Simulation summary

RhMn3Ti4 (Pmmm) | r2SCAN meta-GGA | mean Bader charge (Ti) 1.21 e | mean Bader charge (Mn) -1.05 e | mean Bader charge (Rh) -1.72 e